{"formula": "VB3", "sg": "C2/m, #12", "xc": "PBEsol+DMFT", "electronic heat capacity coefficient γ [mJ/(mol K²)]": 2.212}
{"formula": "FeIr2Zn", "sg": "P4/mmm, #123", "case": "(001) biaxial strain, ε∥ = +3%, ε⊥ = 0", "xc": "PBEsol+DMFT", "electronic heat capacity coefficient γ [mJ/(mol K²)]": 38.668}
{"formula": "TiCo5", "sg": "F-43m, #216", "xc": "PBEsol+DMFT", "electronic heat capacity coefficient γ [mJ/(mol K²)]": 89.16}
{"formula": "VHfNbS6", "sg": "R3, #146", "xc": "PBEsol+DMFT", "electronic heat capacity coefficient γ [mJ/(mol K²)]": 43.461}
{"formula": "Co4CO", "sg": "Fdd2, #43", "xc": "PBEsol+DMFT", "electronic heat capacity coefficient γ [mJ/(mol K²)]": 72.72}
{"formula": "NbSnS2Se2", "sg": "P-6m2", "xc": "PBEsol+DMFT", "electronic heat capacity coefficient γ [mJ/(mol K²)]": 8.616}
{"formula": "ScRhAu2", "sg": "P4/mmm, #123", "xc": "PBEsol+DMFT", "electronic heat capacity coefficient γ [mJ/(mol K²)]": 1.860}
{"formula": "TlFeSe2", "sg": "C2/m, #12", "case": "(100) slab, t_film = 10.3 Å", "xc": "PBEsol+DMFT", "remark": "not the ground state", "electronic heat capacity coefficient γ [mJ/(mol K²)]": 13.508}